DFT results

crystal; symmetry; case; functional; result; expt.
wurtzite carborundum; -; (0001) biaxial strain, ε = -0.8%; PBE+D3(BJ); calculated minimum direct band gap 4.056 eV; unstrained SiC (cubic, F-43m): smallest direct gap 6.0 eV (300 K)
orthorhombic B2 K1 O6 P1; Pna21; -; r²SCAN+rVV10; formation energy from the elements -2.51 eV atom⁻¹; -